First-principles data

MoPr2C2 (space group P42/mnm) / r2SCAN meta-GGA / interband ε2 (3 eV) 14 / interband ε2 (5 eV) 9.9
YO (space group R-3m) / r2SCAN meta-GGA / interband ε2 (0.5 eV) 27 / interband ε2 (0.75 eV) 14 / interband ε2 (1 eV) 9.9 / interband ε2 (1.25 eV) 8.2 / interband ε2 (1.5 eV) 7.5 / interband ε2 (2 eV) 10
Zr2P3S (space group P4mm) / r2SCAN meta-GGA / interband ε2 (3 eV) 15 / interband ε2 (5 eV) 14
Zn13Ti (space group C2/m) / r2SCAN meta-GGA / interband ε2 (0.5 eV) 121 / interband ε2 (0.75 eV) 86 / interband ε2 (1 eV) 61 / interband ε2 (1.25 eV) 48 / interband ε2 (1.5 eV) 38 / interband ε2 (2 eV) 29
GaRhNiLaSb (space group P4/nmm) / r2SCAN meta-GGA / interband ε2 (3 eV) 11 / interband ε2 (5 eV) 8.4
Bi4Pd3La3 (space group I-43d) / r2SCAN+rVV10 / interband ε2 (0.5 eV) 74 / interband ε2 (0.75 eV) 37 / interband ε2 (1 eV) 16 / interband ε2 (1.25 eV) 14 / interband ε2 (1.5 eV) 9.2 / interband ε2 (2 eV) 14
Ni2GeSi (space group P21/m) / r2SCAN meta-GGA / interband ε2 (3 eV) 13 / interband ε2 (5 eV) 14
Pb3Ba5 (space group I4/mcm) / r2SCAN meta-GGA / interband ε2 (0.5 eV) 8.5 / interband ε2 (0.75 eV) 11 / interband ε2 (1 eV) 13 / interband ε2 (1.25 eV) 12 / interband ε2 (1.5 eV) 16 / interband ε2 (2 eV) 18
PdCu2K3Br9 (space group P-3m1) / r2SCAN+U+rVV10 / interband ε2 (3 eV) 0.63 / interband ε2 (5 eV) 1.2
CsCl-type RuSi (space group Pm-3m) / r2SCAN meta-GGA / interband ε2 (0.5 eV) 17 / interband ε2 (0.75 eV) 10 / interband ε2 (1 eV) 7.4 / interband ε2 (1.25 eV) 6.7 / interband ε2 (1.5 eV) 8.5 / interband ε2 (2 eV) 11
pyrochlore Ir2Gd2O7 / r2SCAN meta-GGA / interband ε2 (0.5 eV) 20 / interband ε2 (0.75 eV) 9.8 / interband ε2 (1 eV) 5.5 / interband ε2 (1.25 eV) 1.6 / interband ε2 (1.5 eV) 0.85 / interband ε2 (2 eV) 0.00
Zn2Pt2ScCa (space group P-3m1) / r2SCAN meta-GGA / interband ε2 (0.5 eV) 35 / interband ε2 (0.75 eV) 22 / interband ε2 (1 eV) 18 / interband ε2 (1.25 eV) 16 / interband ε2 (1.5 eV) 17 / interband ε2 (2 eV) 12
Sr2Au4GaAl3 (space group P-4m2) / r2SCAN meta-GGA / interband ε2 (0.5 eV) 94 / interband ε2 (0.75 eV) 63 / interband ε2 (1 eV) 39 / interband ε2 (1.25 eV) 31 / interband ε2 (1.5 eV) 24 / interband ε2 (2 eV) 18
Sn2Sc6As (space group P-62m) / r2SCAN meta-GGA / interband ε2 (3 eV) 11 / interband ε2 (5 eV) 8.9
Ir2Sm3Si2 (space group Cmcm) / r2SCAN meta-GGA / interband ε2 (0.5 eV) 35 / interband ε2 (0.75 eV) 39 / interband ε2 (1 eV) 27 / interband ε2 (1.25 eV) 26 / interband ε2 (1.5 eV) 24 / interband ε2 (2 eV) 17
La3TeO7 (space group Cmcm) / r2SCAN meta-GGA / interband ε2 (3 eV) 1.6 / interband ε2 (5 eV) 0.79
RuWB4 (space group P-6m2) / r2SCAN meta-GGA / interband ε2 (0.5 eV) 13 / interband ε2 (0.75 eV) 44 / interband ε2 (1 eV) 38 / interband ε2 (1.25 eV) 15 / interband ε2 (1.5 eV) 12 / interband ε2 (2 eV) 13
CaMgRhIn3 (space group Pmma) / r2SCAN meta-GGA / interband ε2 (0.5 eV) 47 / interband ε2 (0.75 eV) 20 / interband ε2 (1 eV) 23 / interband ε2 (1.25 eV) 22 / interband ε2 (1.5 eV) 31 / interband ε2 (2 eV) 29
RuNiScY (space group P4mm) / r2SCAN meta-GGA / interband ε2 (3 eV) 13 / interband ε2 (5 eV) 10
Pt3Rh2Ta3 (space group Immm) / r2SCAN meta-GGA / interband ε2 (3 eV) 20 / interband ε2 (5 eV) 12
GaAu6Si (space group P-1) / r2SCAN meta-GGA / interband ε2 (3 eV) 6.9 / interband ε2 (5 eV) 5.6
Au8Zr (space group I4/mmm) / r2SCAN meta-GGA / interband ε2 (3 eV) 20 / interband ε2 (5 eV) 7.3
YAgZn4 (space group P6/mmm) / r2SCAN meta-GGA / interband ε2 (3 eV) 11 / interband ε2 (5 eV) 7.2
Zn7Au4Ba3 (space group C2/m) / r2SCAN meta-GGA / interband ε2 (3 eV) 8.5 / interband ε2 (5 eV) 4.4
Pt4Ca2P3 (space group I-4m2) / r2SCAN meta-GGA / interband ε2 (3 eV) 11 / interband ε2 (5 eV) 6.8
Fe2MnGe (space group F-43m) / r2SCAN meta-GGA / interband ε2 (0.5 eV) 37 / interband ε2 (0.75 eV) 27 / interband ε2 (1 eV) 16 / interband ε2 (1.25 eV) 14 / interband ε2 (1.5 eV) 14 / interband ε2 (2 eV) 17
LaY4S5 (space group Immm) / r2SCAN meta-GGA / interband ε2 (3 eV) 1.3 / interband ε2 (5 eV) 3.2
In3WHf4 (space group P4/mmm) / r2SCAN meta-GGA / interband ε2 (3 eV) 19 / interband ε2 (5 eV) 10
CaGaAl2 (space group Pnma) / r2SCAN meta-GGA / interband ε2 (3 eV) 21 / interband ε2 (5 eV) 5.7
AlZn5Ag2 (space group Pbam) / r2SCAN meta-GGA / interband ε2 (0.5 eV) 113 / interband ε2 (0.75 eV) 57 / interband ε2 (1 eV) 46 / interband ε2 (1.25 eV) 32 / interband ε2 (1.5 eV) 23 / interband ε2 (2 eV) 13
Sc6SiAs2Te3 (space group C2/m) / r2SCAN meta-GGA / interband ε2 (0.5 eV) 0.91 / interband ε2 (0.75 eV) 1.2 / interband ε2 (1 eV) 3.4 / interband ε2 (1.25 eV) 8.3 / interband ε2 (1.5 eV) 11 / interband ε2 (2 eV) 11
Sc4SnC2As (space group P-6m2) / r2SCAN meta-GGA / interband ε2 (0.5 eV) 2.5 / interband ε2 (0.75 eV) 2.5 / interband ε2 (1 eV) 6.6 / interband ε2 (1.25 eV) 13 / interband ε2 (1.5 eV) 19 / interband ε2 (2 eV) 18